DFT-HSE06 predicts that orthorhombic Na₂FeSnS₄ (Fmm2) has a total magnetic moment per atom of 0.00 Bohr magnetons per atom.
DFT-r2SCAN predicts that Cr2VS4 (C2/m) has a total magnetic moment per atom of 0.00 Bohr magnetons per atom.